DFT results

Task: estimate the r2SCAN result for tetragonal GeTe$_{2}$ [P4$_{1}$2$_{1}$2, #92].
Answer: cell volume (12 atoms) 420.4 Å³ and volume per atom 35.03 Å³

Task: estimate the PBEsol result for tetragonal CdHgSe$_{2}$ [P-4m2, #115].
Answer: cell volume 114.5 Å³, number of formula units Z 1 and volume per atom 28.63 Å³

Q: What does r2SCAN give for tetragonal MnCoGe$_{4}$ [I4/m, #87]?
A: The cell volume is 362.9 Å³, the number of atoms in the cell is 24 and the volume per atom is 15.12 Å³.

Task: estimate the PBEsol result for rhombohedral SrAlGaB$_{2}$O$_{7}$ [R3, #146].
Answer: cell volume (hexagonal axes) 513.2 Å³ and number of atoms in the cell 36

Task: estimate the r2SCAN+U result for rhombohedral ZnNiCo$_{3}$O$_{8}$ [R3m, #160].
Answer: cell volume (hexagonal axes, Z = 3) 384.1 Å³

Q: What does r2SCAN+U give for NaIn2NpBr6 [R3]?
A: The cell volume (hexagonal axes) is 1091 Å³ and the number of atoms in the cell is 30.

Q: What does r2SCAN give for rhombohedral TaSiC$_{2}$ [R3m, #160]?
A: The cell volume (hexagonal axes) is 147.4 Å³, the number of atoms in the cell is 12 and the volume per atom is 12.28 Å³.

Task: estimate the PBEsol result for hexagonal Cr$_{3}$Mn$_{3}$Pt$_{2}$ [P-6m2, #187].
Answer: cell volume (Z = 1) 95.02 Å³

Task: estimate the HSE06 result for ilmenite-type NiTiO$_{3}$ (remark: not the ground state).
Answer: cell volume (hexagonal axes, 30 atoms) 301.2 Å³ and volume per atom 10.04 Å³

Task: estimate the r2SCAN result for wurtzite InSb [P6$_{3}$mc, #186].
Answer: cell volume (4 atoms) 140.8 Å³

Task: estimate the PBEsol result for Ag6SeO6 [R-3].
Answer: cell volume (hexagonal axes) 522.4 Å³ and number of atoms in the cell 39

Task: estimate the PBEsol result for TiCo6Si5 [Cmmm].
Answer: cell volume 257.3 Å³ and number of atoms in the cell 24

Q: What does r2SCAN give for CoNi2Ga2Ge [P212121]?
A: The cell volume (Z = 4) is 293.5 Å³ and the volume per atom is 12.23 Å³.

Q: What does r2SCAN give for CaMgZn [I4mm]?
A: The cell volume is 143.8 Å³, the number of atoms in the cell is 6 and the volume per atom is 23.97 Å³.

Task: estimate the PBEsol result for Zn2Cd2S2TeSe [P4/mmm].
Answer: cell volume 165.2 Å³ and number of formula units Z 1

Q: What does r2SCAN+rVV10 give for orthorhombic NaYCl$_{4}$ [Imma, #74]?
A: The cell volume is 643.0 Å³ and the number of atoms in the cell is 24.

Q: What does HISS give for monoclinic Ni$_{4}$AgPdSn$_{8}$ [C2/m, #12]?
A: The cell volume (Z = 2) is 533.2 Å³ and the volume per atom is 19.04 Å³.

Q: What does PBEsol give for Ge2BiSbTeSe4 [Cm]?
A: The cell volume (18 atoms) is 478.0 Å³ and the volume per atom is 26.56 Å³.

Task: estimate the MACE-MPA-0 (machine-learned potential) result for monoclinic Mg$_{4}$Zn$_{3}$O$_{7}$ [Cm, #8].
Answer: cell volume (28 atoms) 276.5 Å³

Task: estimate the r2SCAN result for tetragonal Hf$_{2}$SiGeO$_{8}$ [I-4m2, #119].
Answer: cell volume 266.6 Å³, number of atoms in the cell 24 and volume per atom 11.11 Å³

Q: What does PET-OMat-S+D3(BJ) (machine-learned potential) give for trigonal SrMg$_{5}$Sb$_{4}$ [P-3m1, #164]?
A: The cell volume (Z = 1) is 273.1 Å³ and the volume per atom is 27.31 Å³.

Task: estimate the r2SCAN result for triclinic Ag$_{2}$BiS$_{3}$ [P-1, #2].
Answer: cell volume (Z = 2) 255.1 Å³

Task: estimate the r2SCAN result for trigonal Pd$_{2}$ScTe$_{3}$ [P-3m1, #164].
Answer: cell volume 294.0 Å³ and number of atoms in the cell 12

Task: estimate the BLYP result for SiAl7 [P4/mmm].
Answer: cell volume 139.5 Å³, number of atoms in the cell 8 and volume per atom 17.44 Å³

Q: What does PBEsol give for Sr2ZrPbO6 [R3]?
A: The cell volume (hexagonal axes, 30 atoms) is 426.6 Å³.

Q: What does r2SCAN give for cubic MnNiAs [F-43m, #216]?
A: The cell volume (12 atoms) is 176.3 Å³ and the volume per atom is 14.69 Å³.

Q: What does r2SCAN give for LuBi3O6 [R-3]?
A: The cell volume (hexagonal axes) is 1013 Å³, the number of atoms in the cell is 60 and the volume per atom is 16.89 Å³.

Task: estimate the PBEsol result for orthorhombic InGa$_{2}$P$_{2}$Sb [Imm2, #44].
Answer: cell volume 291.2 Å³, number of formula units Z 2 and volume per atom 24.27 Å³

Task: estimate the r2SCAN result for Ca2Y6BiSe7 [Fm-3m].
Answer: cell volume 1621 Å³ and number of atoms in the cell 64

Q: What does PET-MAD-S 1.6 (machine-learned potential) give for Si2CSn [Fmm2]?
A: The cell volume is 296.4 Å³, the number of atoms in the cell is 16 and the volume per atom is 18.52 Å³.

Q: What does vdW-DF2 give for gamma-LiAlO$_{2}$?
A: The cell volume is 174.9 Å³, the number of formula units Z is 4 and the volume per atom is 10.93 Å³.

Q: What does r2SCAN+D3(BJ) give for vacancy-ordered double perovskite Rb$_{2}$TiBr$_{6}$?
A: The cell volume (Z = 4) is 1132 Å³.